Computed values

Calculations on C₈HCsN₄O₂ (P1̄) with r2SCAN+rVV10 yield a shear elastic modulus of 5.4 GPa, an E-modulus of 14.5 GPa, a Poisson's ratio of 0.35, a ρ_calc of 2.33 g cm⁻³, a bulk modulus B of 14.9 GPa and an A^U of 13.